compound; symmetry; case; functional; remark; result
Sc2CoAl4Si2; I4/mmm, tetragonal; -; r2SCAN meta-GGA; -; "a-axis plasma energy 3.5 eV; plasma energy along the c axis 2.0 eV"
B2 ruthenium monoaluminide; -; -; r2SCAN meta-GGA; -; "⟨q_Bader⟩(Ru) -2.07 e; ⟨q_Bader⟩(Al) 2.07 e"
CaRu2Si2; Fddd, orthorhombic; -; r2SCAN meta-GGA; -; "Ca 3d partial density of states at the Fermi level per eV per Ca atom 0.066; Ru 4d partial density of states at the Fermi level per eV per Ru atom 0.30; Si 3p partial density of states at the Fermi level per eV per Si atom 0.10"
TixFe1−xB (x = 0.5); Pnma, orthorhombic; random solid solution; r2SCAN meta-GGA; -; "site-averaged size of the atomic-sphere spin moment on titanium 0.08 Bohr magnetons; site-averaged size of the atomic-sphere spin moment on iron 2.20 Bohr magnetons"
FePdSnGeS4; P21/c, monoclinic; -; r²SCAN+rVV10; -; "theoretical density 5.66 g/cm³; energy above the lowest-energy combination of other phases 58 meV per atom; cohesive energy (E_coh) 4.13 eV per atom"
YGe(001)/La2Si2O7(001) interface; -; -; r²SCAN+rVV10; -; "shortest interatomic distance across the interface 2.21 Å; interfacial dipole energy -0.02 eV"
sinoite (disilicon dinitride oxide); -; defect pair of a N vacancy and substitutional B on the Si site; r2SCAN meta-GGA; "B_Si–v_N can rearrange into a lower defect; v_N can rearrange into a lower defect"; "binding energy Eb (> 0 is attractive) for B_Si^-1 + V_N^+1 → (B_Si-V_N)^0 3.05 eV; binding energy Eb (> 0 is attractive) for B_Si^-1 + V_N^-1 → (B_Si-V_N)^-2 -0.87 eV"
Fr3NaCd2F9; P-3m1, trigonal; -; r2SCAN meta-GGA; -; "principal component of the electric field gradient at the sodium site -0.22 ×10²¹ V/m²; Na quadrupolar asymmetry parameter ηQ 0.00; absolute value of eQV_zz/h at the sodium nucleus 0.558 MHz; highest NQR transition frequency for Na 0.279 MHz; principal component of the electric field gradient at the cadmium site 1.07 ×10²¹ V/m²; Cd quadrupolar asymmetry parameter ηQ 0.00"
RbK3Np2Se6; C2/m, monoclinic; -; r²SCAN+rVV10; -; "principal component of the electric field gradient at the rubidium site -5.35 ×10²¹ V/m²; Rb quadrupolar asymmetry parameter ηQ 0.80; absolute value of eQV_zz/h at the rubidium nucleus 17.3 MHz; highest NQR transition frequency for Rb 9.50 MHz"
BiMn6O8(PO4); F-43m, cubic; -; HSE06 hybrid DFT; -; calculated energy gap for one spin direction 4.22 eV
La5Ga2Sn2; Cmce, orthorhombic; -; r2SCAN meta-GGA; -; "free-carrier plasma frequency 1.71 eV; RMS Fermi velocity 2.41 ×10⁵ m/s; ρλ 44.3 ×10⁻¹⁶ Ω m²; lowest Drude plasma frequency 1.13 eV; max. plasma freq. 2.02 eV; resistivity × MFP along the best axis 32.6 ×10⁻¹⁶ Ω m²"
CaPdO3; R-3; -; HSE06 hybrid DFT; -; calculated VBM–CBM gap 3.04 eV
Co3RhAs4; Pm, monoclinic; -; r2SCAN meta-GGA; -; stiffness matrix element C46 -4.9 GPa
GeSe2; Fdd2; Se vacancy, site 16b at 0.05 0.07 0.21; r²SCAN+rVV10 with HSE06 band edges; "further charges may be stable; From another starting structure this defect rearranged the whole cell, so a lower form exists, its energies are upper limits, and its levels may be wrong"; "ZPL position for hole capture by a center of charge -1 1.70 eV; lattice reorganization energy λ (h⁺ capture, initial q = -1) 0.56 eV; mean phonon energy Eph for capture of a hole by the -1 charge state 16 meV; classical NMP hole-capture barrier (initial charge state -1) 0.59 eV; peak photon energy emitted if hole capture by the -1 charge state is radiative 1.15 eV; luminescence band width at 300 K for capture of a hole by the defect with charge -1 0.41 eV"
LiSmS2; R-3m, rhombohedral; -; DFT (PBEsol); without LO-TO splitting; highest-frequency Γ mode without LO–TO splitting 264 cm^-1
TiRuIrGa; F-43m, cubic; -; DFT-LDA; -; ΔEf -0.79 eV per atom
CsRbAs2O5; P1; -; MS-PBEl; -; conduction-band effective mass 1.25 mₑ
IrO2(100)/cubic La2O3(110); -; -; r²SCAN+rVV10 with HSE06 band edges; this method failed a lab check: a barrier's change between two metals on one substrate; "n-type SBH 2.77 eV; p-type SBH 2.14 eV"
ZrN(100)/V(100) interface, fit 3; -; -; r²SCAN+rVV10; -; "interface separation energy 3.36 J/m²; shortest interatomic distance across the interface 2.04 Å; contact potential -1.79 eV"
(100) FeCo5Zn2 surface; I4/mmm, tetragonal; d_slab = 5.9 Å; HSE06 hybrid DFT; doubtful: it includes the strain energy of another functional's geometry; surface energy σ 1.73 J/m²
Pd8AuBi2; Imm2, orthorhombic; -; r2SCAN meta-GGA; -; "Pd–Pd nearest-neighbor distance 2.65 Å; nearest-neighbour bond length d(Pd–Bi) 2.73 Å; nearest-neighbour bond length d(Pd–Au) 2.78 Å"
TiSnO4; I-4m2, tetragonal; -; HSE06 hybrid DFT; -; calculated VBM–CBM gap 3.96 eV
C22H25NO5S; P1; -; r²SCAN+rVV10; -; calculated VBM–CBM gap 3.82 eV
(10-11) Co7Ni2 surface; P-31m, trigonal; d_slab = 9.4 Å; DFT (PBEsol); -; calculated VBM–CBM gap 0.00 eV
trirubidium phosphide; P63/mmc, hexagonal; -; r²SCAN+rVV10; -; nearest-neighbour bond length d(Rb–P) 3.41 Å
aluminium azide; R-3m, rhombohedral; -; HSE06 hybrid DFT; -; calculated VBM–CBM gap 4.35 eV
In2PSb; P3m1; Ge substituting for P, 1 in 9; HSE12; -; electronic density of states near the Fermi level (within about 0.4 eV) 0.119 states/eV per atom
La2AuZnGe2; P-6m2; -; PET-MAD-S 1.6 (machine-learned potential); -; bulk modulus 70 GPa
dicalcium nitride hydride; P-3m1, trigonal; -; HSE06 hybrid DFT; -; ΔEf -0.71 eV per atom
C14H18F2N6O6; P-1; -; r²SCAN+rVV10; -; calculated VBM–CBM gap 3.66 eV
C4H13N3NiO6V2; P-1, triclinic; -; r²SCAN+rVV10; -; "ΔE_hull 78 meV per atom; cohesive energy (E_coh) 4.57 eV per atom; theoretical density 2.20 g/cm³"
Ca5Au2In; I4/mcm; -; r2SCAN meta-GGA; metallic, and in good metals electrons carry most of the heat; "Pugh's ratio B/G 2.19; longitudinal wave velocity 3.46 km s⁻¹; speed of sound (transverse waves) 1.84 km s⁻¹; mean sound velocity vm 2.06 km s⁻¹; Debye temp. 199 K; minimum lattice thermal conductivity κ_min 0.42 W/(m·K)"